* MnP-type FeP in Pnma: MACE-MPA-0 (machine-learned potential) conventional cell volume 85.17 Å³, number of atoms in the cell 8
* As1 Ge1 Ir1 K1 Pt1 in Imm2: r2SCAN meta-GGA conventional cell volume 220.1 Å³, number of atoms in the cell 10, volume per atom 22.01 Å³
* Mg1 N4 Sn1 Y2 in I-42m: PET-OMat-S (machine-learned potential) conventional cell volume 263.7 Å³, number of formula units Z 2
* hexagonal diamond elemental silicon: DFT (PBE) conventional cell volume 82.01 Å³, number of atoms in the cell 4
* strontium dibromide in Pnma: r2SCAN+D3(BJ) conventional cell volume (12 atoms) 411.1 Å³
* Hf1 N8 Sc3 Ti4 in C2/m: DFT (PBEsol) conventional cell volume 327.2 Å³, number of atoms in the cell 32
* N3 Ti1 W2 in I4/mmm: r2SCAN+SOC conventional cell volume 122.7 Å³, number of formula units Z 2
* TmOCl in R-3m: vdW-DF3-opt2 conventional cell volume (hexagonal axes, 18 atoms) 330.1 Å³
* InGaSb2 in C2: DFT (PBEsol) conventional cell volume (8 atoms) 252.2 Å³
* scandium monoselenide in P6_3/mmc: r2SCAN meta-GGA conventional cell volume (Z = 2) 82.60 Å³, volume per atom 20.65 Å³
* Zr3PAs in Cmcm: r2SCAN meta-GGA conventional cell volume (Z = 4) 405.0 Å³
* Co1 La2 Ni1 in Amm2: r2SCAN meta-GGA conventional cell volume (Z = 2) 192.7 Å³, volume per atom 24.09 Å³